Sc₂Ge₂O₇ (C2/c) | r²SCAN | unit-cell volume (44 atoms): 547.8 Å³
TeSeO4 (P21) | r2SCAN+rVV10 | unit-cell volume (Z = 2): 173.8 Å³
Sn₆SeTe₅ (C2/m) | PET-OMAD-S (machine-learned potential) | unit-cell volume: 724.0 Å³ | number of formula units Z: 2
Tl3Er2TmTe6 (C2/m) | r2SCAN+rVV10 | unit-cell volume (24 atoms): 801.1 Å³
monoclinic HfO2 (P21/c) | LDA | unit-cell volume (Z = 4): 133.4 Å³
Al4PAs2Sb (P3m1) | GFN1-xTB (tight binding) | unit-cell volume: 179.0 Å³ | number of atoms in the cell: 8
RhPtAl₂ (P2₁) | r²SCAN | unit-cell volume (Z = 2): 113.1 Å³
CaTi(BO3)2 (R-3) | r²SCAN | unit-cell volume (hexagonal axes, 30 atoms): 313.5 Å³
Sr₂Au₂Bi (Cmmm) | r2SCAN+rVV10 | unit-cell volume (Z = 2): 278.8 Å³
WMoAl₁₀ (P312) | r²SCAN | unit-cell volume: 181.4 Å³ | number of formula units Z: 1
Cs₂RbHg₁₂As₉ (Cmmm) | GGA-PBEsol | unit-cell volume (48 atoms): 1254 Å³ | volume per atom: 26.12 Å³
V3MoC4 (P4/mmm) | GGA-PBEsol | unit-cell volume: 73.09 Å³ | number of atoms in the cell: 8
Rb2AgScCl6 (Fm-3m) | r2SCAN+rVV10 | unit-cell volume (40 atoms): 1085 Å³
V2O5 (Pmmn) | HSE | unit-cell volume: 193.5 Å³ | number of atoms in the cell: 14
PbBi2Si2O8 (R-3m) | r2SCAN+rVV10 | unit-cell volume (hexagonal axes): 486.7 Å³ | number of formula units Z: 3 | volume per atom: 12.48 Å³
Al3BN4 (R3m) | HSE | unit-cell volume (hexagonal axes): 222.8 Å³ | number of formula units Z: 3 | volume per atom: 9.284 Å³
Sr₂SnZrO₆ (Fm-3m) | GGA-PBE | unit-cell volume: 568.2 Å³ | number of atoms in the cell: 40
Li₃Ag₁₄GaBr₁₈ (P31m) | r2SCAN+D4 | unit-cell volume (Z = 1): 995.8 Å³ | volume per atom: 27.66 Å³
Sr₂Ca₂Mn₃TiO₁₂ (Pm) | r2SCAN+U | unit-cell volume (40 atoms): 435.6 Å³
CsRbPtI₆ (F-43m) | r²SCAN | unit-cell volume (Z = 4): 1510 Å³
TaNbSbO₇F (Amm2) | r²SCAN | unit-cell volume: 264.2 Å³ | number of atoms in the cell: 22
AlSiSb (P-3m1) | BLYP | unit-cell volume (6 atoms): 171.0 Å³
Rh₂SbTe₂ (R3m) | r2SCAN+rVV10 | unit-cell volume (hexagonal axes, 15 atoms): 342.4 Å³
Cs₃Na₂LaBr₉ (P-3m1) | r2SCAN+rVV10 | unit-cell volume: 551.9 Å³ | number of formula units Z: 1 | volume per atom: 36.79 Å³
YGaO₃ (R-3c) | LDA | unit-cell volume (hexagonal axes, Z = 6): 320.4 Å³
TiPBr (P3m1) | PET-OMat-S+D3(BJ) (machine-learned potential) | unit-cell volume (3 atoms): 62.39 Å³ | volume per atom: 20.80 Å³
B₂CSe (I-42d) | HSE | unit-cell volume (Z = 4): 155.4 Å³
BaSrMg (Imma) | PET-MAD-S 1.6 (machine-learned potential) | unit-cell volume (Z = 4): 560.6 Å³
cubic Pb2ScNbO6 (Fm-3m) | LDA | unit-cell volume: 513.3 Å³ | number of atoms in the cell: 40
Pt₁₂Si₅ (I4/m) | r²SCAN | unit-cell volume: 501.8 Å³ | number of atoms in the cell: 34
Mg₂ZnTe₃ (Cc) | HSE | unit-cell volume (Z = 4): 771.1 Å³ | volume per atom: 32.13 Å³
Ba₂ZrSe₂S₂ (Pnma) | r²SCAN | unit-cell volume (28 atoms): 913.4 Å³